Calculated properties

* ZrHfO (Cmmm, no. 65): r2SCAN+D3(BJ)-ATM cell volume (Z = 4) 187.4 Å³
* AlGaSb2 (R-3m, no. 166): GGA-PBEsol volume of the conventional unit cell (hexagonal axes) 278.8 Å³, number of formula units Z 3
* GeAs2 (germanium diarsenide) (Pbam, no. 55): PET-OMat-S+D3(BJ) (machine-learned potential) unit cell volume 541.6 Å³, number of formula units Z 8
* NbAlInSe5 (P-1, no. 2): r2SCAN+rVV10 cell volume (Z = 2) 388.6 Å³
* Rb6ClBr5 (C2/m, no. 12): r²SCAN cell volume 826.0 Å³, number of formula units Z 2
* Pb4Te3S (P4/mmm): r2SCAN+rVV10 cell volume V 258.8 Å³, number of atoms in the cell 8, volume per atom 32.35 Å³
* InCu2BS4 (I-4, no. 82): r²SCAN volume of the conventional unit cell 279.4 Å³, number of formula units Z 2
* Sn8Cd3Be4MoP16 (I-4, no. 82): r²SCAN unit cell volume (64 atoms) 1428 Å³